First-principles data

Task: estimate the PET-OMat-S (machine-learned potential) result for BeZn2Se3 (Imm2).
Answer: volume of the unit cell (12 atoms) 256.4 Å³